Simulation summary

Compound & Space group & Case & Functional & Remark & Result \\
\hline
MnRhBi$_{3}$ & Cmmm & - & r2SCAN+rVV10 & - & average Bader charge of Mn 0.70 e; average Bader charge of Rh -0.88 e; average Bader charge of Bi 0.06 e \\
ordered W$_{0.625}$Mo$_{0.375}$ & P4/mmm & - & hybrid DFT (HSE06) & - & shear modulus (VRH average) 161.5 GPa; E$_{Hill}$ 414.3 GPa; elastic stiffness coefficient c$_{11}$ 580.6 GPa; elastic stiffness coefficient c$_{12}$ 185.1 GPa; elastic stiffness coefficient c$_{13}$ 188.4 GPa; elastic stiffness coefficient c$_{33}$ 575.4 GPa \\
CuAu-type NbIr & - & -0.8% biaxial strain in the (110) plane & DFT (r2SCAN) & - & softest optical mode frequency at q = 0 (negative if unstable) 146.7 cm^-1 \\
GaPSe$_{2}$S$_{2}$ & P222 & - & an optimally tuned hybrid (PBE-based) & - & tuned short-range exact-exchange mixing parameter 34.9 %; second central moment of the Wannier function used in the tuning procedure 2.15 Å² \\
Cu$_{2}$NpO$_{4}$ & C2/m & - & DFT (r2SCAN) & - & average volume per atom 12.8 Å^3/atom \\
MnHf$_{3}$Se$_{6}$ & R$\bar{3}$ & - & hybrid DFT (HSE06) & - & theoretical band gap E$_{g}$ 0.00 eV \\
Y$_{3}$Pt$_{5}$Si & Imma & - & DFT (r2SCAN) & - & nearest-neighbour Pt–Si distance 2.42 Å; nearest-neighbour Y–Pt distance 2.86 Å \\
BaEuFe$_{2}$O$_{5}$ & P4/mmm & V$_\text{Fe}^{0}$, 36-atom cell & DFT (r2SCAN) & not the ground state & density of states within about 0.4 eV of the Fermi energy 0.304 states/eV per atom; spin polarization near the Fermi level 27.28 %; total magnetization of the cell 55.97 Bohr magnetons; maximum spin magnetic moment on a single atom 6.259 Bohr magnetons \\
CuZn$_{2}$Ta$_{2}$O$_{8}$ & C2/c & - & r2SCAN+U & - & magnetization M 0.08 μB per atom \\
Al(SeO$_{4}$)F & C2/c & - & DFT (r2SCAN) & - & 2p-projected electron count per F site in the occupied bands 5.7; fluorine 2p band centre (filled states only, valence band top at zero) -3.76 eV \\
BaSrHfSnO6 & F-43m & - & DFT (r2SCAN) & - & modulus of the oxygen nuclear quadrupole coupling e²Qq/h 2.80 MHz; highest ν$_{NQR}$(O) 0.824 MHz \\
Ta$_{5}$Si & Cmmm & - & DFT (r2SCAN) & - & average volume per atom 17.2 Å^3/atom \\